DFT results

When CaPd₂Si₂ (I4/mmm) is calculated with PBEsol, quasi-harmonic to first order, at constant pressure, the heat capacity at constant pressure at 300 K by PBEsol is 118.5 J/(mol K).

When Zr₃Nb₆Ge₂C₇ (R3̄m) is calculated with PBEsol, quasi-harmonic to first order, at constant pressure, with the electrons' part, if any, the heat capacity at constant pressure at 300 K by PBEsol is 355 J/(mol K).

We ran PBEsol, quasi-harmonic to first order, at constant pressure on Th₃SiC (Cmcm) and found that its heat capacity at constant pressure at 300 K by PBEsol is 119.5 J/(mol K).

We ran PBEsol, quasi-harmonic to first order, at constant pressure, with the electrons' part, if any on MoAlSi (P3212) and found that its heat capacity at constant pressure at 300 K by PBEsol is 66.3 J/(mol K).

We ran PBEsol, quasi-harmonic to first order, at constant pressure, with the electrons' part, if any on BeB₂C₂ (P6₃/mmc) and found that its heat capacity at constant pressure at 300 K by PBEsol is 57.5 J/(mol K).

We ran PBEsol, quasi-harmonic to first order, at constant pressure on alpha-ZrSi (Pnma) and found that its heat capacity at constant pressure at 300 K by PBEsol is 44.4 J/(mol K).

When AuCu3-type YIn₃ (Pm3̄m) is calculated with PBEsol, quasi-harmonic to first order, at constant pressure, with the electrons' part, if any, the heat capacity at constant pressure at 300 K by PBEsol is 101.6 J/(mol K).

When DyWN₂ (C2/m) is calculated with PBEsol, quasi-harmonic to first order, at constant pressure, the heat capacity at constant pressure at 300 K by PBEsol is 78.0 J/(mol K).

When Pd₃Cd₄Ga (I4/mcm) is calculated with PBEsol, quasi-harmonic to first order, at constant pressure, with the electrons' part, if any, the heat capacity at constant pressure at 300 K by PBEsol is 201.6 J/(mol K).

When LaPd₂Ga₂ (P4/nmm) is calculated with PBEsol, quasi-harmonic to first order, at constant pressure, the heat capacity at constant pressure at 300 K by PBEsol is 125.5 J/(mol K).

We ran PBEsol, quasi-harmonic to first order, at constant pressure on NaPbBi2 (P4/mmm) and found that its heat capacity at constant pressure at 300 K by PBEsol is 106.0 J/(mol K).

When TbTl (Cmcm) is calculated with PBEsol, quasi-harmonic to first order, at constant pressure, with the electrons' part, if any, the heat capacity at constant pressure at 300 K by PBEsol is 51.4 J/(mol K).